First-principles data

Within optB86b-vdW, BaCuAs (space group Cmcm) is found to have a theoretical E_gap of 0.00 eV.